Computed values

With HSE06, we obtain for monoclinic C₁₀H₂₈ClN₅O₁₁S in C2 a calculated band-gap energy of 5.53 eV. With PBEsol, we obtain for orthorhombic BaNiGe₂ in Cmcm a θD from the mean sound velocity of 282.8 K. With r²SCAN with HSE06 band edges, we obtain for Mg on Li's site in Li5ReO6 in C2/m (site 4g at 0 0.32 0) (remark: further charges may be stable; Its formation energy is below zero at every Fermi level, so either the crystal takes up this defect in bulk, or a competing phase that would limit it isn't listed) a no-phonon line energy for hole trapping by the defect in charge state 0 of 2.68 eV, a lattice reorganization energy λ (h⁺ capture, initial q = 0) of 0.87 eV, an avg. phonon energy (h⁺ capture at q = 0) of 82 meV, a lower limit of the Huang-Rhys parameter for hole capture at q = 0 of 10.7, a classical barrier ΔEb for non-radiative hole capture in the 0 charge state of 0.94 eV and a peak photon energy emitted if hole capture by the 0 charge state is radiative of 1.81 eV. With GW (G0W0@HSE06), we obtain for Na2HgZnBr4 in I-42m a calculated band-gap energy of 5.38 eV. With r²SCAN+SOC, we obtain for the (100) face of tetragonal Ca₂Ag in I4/mmm (film 9.2 angstroms in thickness) (remark: doubtful) an average DOS within approximately ±0.2 eV of the Fermi level of 0.830 states/eV per atom. Calculations on orthorhombic Y₂ScSbO₇ in Imma with r²SCAN yield a Fröhlich α (electrons) of 2.23, an electron polaron stabilization energy of 151 meV, an electron effective mass including polaronic renormalisation of 0.88 m_e, a hole Fröhlich parameter αh of 3.47, an E_bind of the hole polaron of 239 meV and a hole-polaron mass m_pol of 3.2 m_e. Calculations on quaternary Heusler MnCoNiSn (-0.5% (001) biaxial strain) with HISS yield an average DOS within approximately ±0.2 eV of the Fermi level of 0.168 states/eV per atom, an electron spin polarization in an energy window around EF of 35.19 %, a largest atomic spin magnetic moment of 4.250 μ_B, a strain energy Es of 0.238 meV per atom and an average in-plane stress (tensile positive) of -0.726 GPa. When Ho2O3 (Ia-3) is measured, the band gap is 5.3 eV. Calculations on C-type Ho₂O₃ with HSE06 (remark: 4f levels left out) yield a calculated min. direct gap of 5.55 eV. Calculations on a neutral Fr monovacancy (V_{Fr}) in cubic Fr₂HgF₆ in Fm3̄m (36-atom host supercell) with r²SCAN+SOC (remark: doubtful: the average over energy may be far from the value at the Fermi level itself, and can even change the other way) yield an average DOS within approximately ±0.4 eV of the Fermi level of 0.635 states/eV per atom. With HSE06 + spin-orbit coupling, we obtain for p-type conduction in rhombohedral AlAsO₃ in R3̄ a 600 K Seebeck coefficient when doped to 1e+18 carriers per cubic centimeter of 591 μV K⁻¹, a 600 K Seebeck coefficient when doped to 1e+19 carriers per cubic centimeter of 393 μV K⁻¹, a 600 K Seebeck coefficient when doped to 1e+20 carriers per cubic centimeter of 206 μV K⁻¹ and a 600 K Seebeck coefficient when doped to 1e+21 carriers per cubic centimeter of 72 μV K⁻¹. With r²SCAN, we obtain for orthorhombic TaRuRhPt in Pmmm a partial DOS of Ta 5d states at EF per eV and Ta atom of 0.16, a partial DOS of Ru 4d states at EF per eV and Ru atom of 0.67, a partial DOS of Rh 4d states at EF per eV and Rh atom of 0.47 and a partial DOS of Pt 5d states at EF per eV and Pt atom of 0.26. With MS-PBEl, we obtain for orthorhombic ordered Ba₀.₂₅Ca₀.₇₅Se in Cmmm (same cell size and shape as BaCa₃S₄) a calculated minimum direct energy gap of 2.200 eV. With r²SCAN+rVV10, we obtain for a LaAlO₃ (110) [Pm3̄m]/HfSiO₄ (101) [I4₁/amd] stack an interfacial work of separation of 1.85 J/m^2, a shortest nearest-neighbour distance across the interface of 2.04 Å and an interface dipole of 0.91 eV. Calculations on In3TaO7 in P-1 with r²SCAN yield a second-order elastic constant C24 of -6.0 GPa, a second-order elastic constant C25 of 6.7 GPa, a second-order elastic constant C26 of -24.5 GPa, a second-order elastic constant C34 of -31.0 GPa, a second-order elastic constant C35 of 26.5 GPa and a second-order elastic constant C36 of 9.9 GPa. Calculations on holes in K2Si4O9 in P63/m with HSE06 + spin-orbit coupling yield a 600 K Seebeck coefficient when doped to 1e+18 carriers per cubic centimeter of 763 μV K⁻¹, a 600 K Seebeck coefficient when doped to 1e+19 carriers per cubic centimeter of 565 μV K⁻¹, a 600 K Seebeck coefficient when doped to 1e+20 carriers per cubic centimeter of 367 μV K⁻¹ and a 600 K Seebeck coefficient when doped to 1e+21 carriers per cubic centimeter of 173 μV K⁻¹. With r²SCAN, we obtain for hexagonal AuVS₂ in P6₃/mmc (remark: without LO-TO splitting) a highest-frequency Γ mode without LO–TO splitting of 496 1/cm. Calculations on rhombohedral Tl₂AgIn₃F₁₂ in R3̄m with r²SCAN yield a r²SCAN energy gap without spin-orbit interaction of 3.77 eV. Calculations on triclinic AgSF in P1̄ with r²SCAN yield a ΔEf of -0.74 eV atom⁻¹. Calculations on ZrNbAg6 in Amm2 with r²SCAN yield a calculated density of 9.534 g/cm³, an average nearest-neighbour interatomic distance of 2.807 Å, a unit cell dimension a of 5.650 Å, a length of lattice vector b of 6.868 Å, a lattice parameter c of 22.39 Å and an average of the 12 shortest interatomic distances from the Ag site of 2.974 Å. Calculations on tetragonal CaIrSi₃ in I4mm with r²SCAN yield a 5d orbital population per Ir atom (occupied states) of 8.2, a normalized first moment of the occupied Ir 5d projected density of states about EF of -3.62 eV, a 3p orbital population per Si atom (occupied states) of 2.9 and a normalized first moment of the occupied Si 3p projected density of states about EF of -3.95 eV. With HSE06, we obtain for the (102) face of tetragonal MgHgZn₂Se₄ in I4̄2m (terminated by MgHgZn₂Se₄ over MgHgZn₂Se₄, from the bulk band edges) an E_vac − E_CBM of 4.29 eV. Calculations on hexagonal CaC₁₈ in P6̄2m with r²SCAN+rVV10 yield a volume per atom of 9.3 Å³/atom. Calculations on LiAcNbN3 in C2/c with r²SCAN + spin-orbit coupling yield a VB spin splitting of 0.00 meV, a spin-splitting parameter α of the valence band of 0.00 eV Å, a spin splitting ΔCB of 0.00 meV and a spin-splitting coefficient α for conduction electrons of 0.00 eV Å. Calculations on hexagonal FeIr₃ in P6₃/mmc with r²SCAN yield a volume per atom of 13.8 Å³/atom.